Task: estimate the hybrid DFT (HSE06) result for cubic HfNbMoAl in F-43m.
Answer: calculated E_gap with SO coupling 0.00 eV

Q: What does DFT (r2SCAN) give for orthorhombic Ba3Hg10In in Immm?
A: The calculated E_gap with SO coupling is 0.00 eV.

Q: What does hybrid DFT (HSE06) give for a statistically disordered mixed crystal of Al0.246Ga0.754P in F-43m?
A: The calculated E_gap with SO coupling is 2.26 eV, the smallest vertical energy gap at the Brillouin-zone points calculated is 3.07 eV and the calculated bandgap bowing coefficient b is 0.06 eV.

Task: estimate the DFT (r2SCAN) result for tetragonal IrAuZn2 in P4/mmm.
Answer: calculated E_gap with SO coupling 0.00 eV

Task: estimate the DFT (r2SCAN) result for tetragonal Ti5GeSb2 in I4/mcm.
Answer: calculated E_gap with SO coupling 0.00 eV

Task: estimate the hybrid DFT (HSE06) result for monoclinic BaF4 in P21/m.
Answer: calculated E_gap with SO coupling 3.12 eV

Task: estimate the DFT (r2SCAN) result for RhPd2Pt in P4/mmm.
Answer: calculated E_gap with SO coupling 0.00 eV

Q: What does hybrid DFT (HSE06) give for a random alloy of In0.5Ga0.5Se in R3m?
A: The calculated E_gap with SO coupling is 1.41 eV and the calculated bandgap bowing coefficient b is 0.28 eV.

Q: What does HSEsol give for triclinic Ca6La5InGa18O6S36 in P1?
A: The calculated E_gap with SO coupling is 2.42 eV, the mass per unit volume is 3.87 g cm⁻³ and the decomposition energy (negative if stable) is 20 meV atom⁻¹.

Q: What does DFT (r2SCAN) give for TaVSi in P-62m?
A: The calculated E_gap with SO coupling is 0.00 eV.

Q: What does DFT (r2SCAN) give for tetragonal La4AuIn3 in P4/mmm?
A: The calculated E_gap with SO coupling is 0.00 eV.

Task: estimate the DFT (r2SCAN) result for tetragonal Y2Pt4AuGe3 in P-4m2.
Answer: calculated E_gap with SO coupling 0.00 eV

Q: What does hybrid DFT (HSE06) give for a statistically disordered mixed crystal of CuIn0.233Sc0.767O2 in R-3m?
A: The calculated E_gap with SO coupling is 3.22 eV, the smallest vertical energy gap at the Brillouin-zone points calculated is 3.87 eV and the calculated bandgap bowing coefficient b is 1.65 eV.

Task: estimate the DFT (r2SCAN) result for orthorhombic CaHfNi2Al4 in Amm2.
Answer: calculated E_gap with SO coupling 0.00 eV

Q: What does r²SCAN+rVV10 give for monoclinic Ba6PtAs2 in C2/m?
A: The calculated E_gap with SO coupling is 0.00 eV.

Task: estimate the r²SCAN+rVV10 result for monoclinic ZrNbTe4 in P2/m.
Answer: calculated E_gap with SO coupling 0.00 eV

Task: estimate the DFT (r2SCAN) result for cubic SrTl3 in Pm-3m.
Answer: calculated E_gap with SO coupling 0.00 eV

Q: What does hybrid DFT (HSE06) give for orthorhombic AgTeBr4 in Cccm?
A: The calculated E_gap with SO coupling is 0.00 eV.

Q: What does hybrid DFT (HSE06) give for a statistically disordered mixed crystal of BaMo0.5W0.5O4 in I41/a?
A: The calculated E_gap with SO coupling is 5.66 eV.

Q: What does hybrid DFT (HSE06) give for hexagonal CaAuSb in P63mc?
A: The calculated E_gap with SO coupling is 0.00 eV.

Task: estimate the hybrid DFT (HSE06) result for triclinic Cu4W3MoO16 in P1.
Answer: calculated E_gap with SO coupling 3.38 eV

Q: What does DFT (r2SCAN) give for orthorhombic ordered Cu2Te2.5Se0.5 in Pmmn?
A: The calculated E_gap with SO coupling is 0.00 eV.

Q: What does hybrid DFT (HSE06) give for Ba4PbSeBr2 in P2/m?
A: The calculated E_gap with SO coupling is 0.00 eV.

Task: estimate the hybrid DFT (HSE06) result for monoclinic Ta2S3 in P21/m.
Answer: calculated E_gap with SO coupling 0.00 eV

Q: What does DFT (r2SCAN) give for Ba4Au5Ge3 in Cm?
A: The calculated E_gap with SO coupling is 0.00 eV.

Q: What does hybrid DFT (HSE06) give for a statistically disordered mixed crystal of Mo0.744W0.256S2 in R3m?
A: The calculated E_gap with SO coupling is 1.45 eV, the smallest vertical energy gap at the Brillouin-zone points calculated is 2.16 eV and the calculated bandgap bowing coefficient b is 0.08 eV.

Q: What does DFT (r2SCAN) give for Hf7ZrO16 in P1?
A: The calculated E_gap with SO coupling is 4.73 eV.

Task: estimate the DFT (r2SCAN) result for orthorhombic Mg8RuSn2 in Immm.
Answer: calculated E_gap with SO coupling 0.00 eV

Q: What does hybrid DFT (HSE06) give for rhombohedral Th2RuCl2 in R-3m?
A: The calculated E_gap with SO coupling is 0.00 eV.

Q: What does DFT (r2SCAN) give for orthorhombic MnPd6Pt5 in Cmmm?
A: The calculated E_gap with SO coupling is 0.00 eV.

Q: What does hybrid DFT (HSE06) give for a random alloy of Ba3V1.5Nb0.5O8 in R-3m?
A: The calculated E_gap with SO coupling is 5.43 eV, the calculated direct gap E_g^dir is 5.65 eV and the calculated bandgap bowing coefficient b is 1.17 eV.

Task: estimate the DFT (r2SCAN) result for rhombohedral Ba12Ag6Au in R-3.
Answer: calculated E_gap with SO coupling 0.00 eV